Formula, Space group, Case, Functional, Energy in PBEsol above the mixture of its competing phases [meV per atom]
Mg2HfN2, P-3m1, compare: mixture, PBEsol against the same mixture relaxed again, 83
NbPt3Si, P4/nmm, compare: mixture, PBEsol against the same mixture relaxed again, 25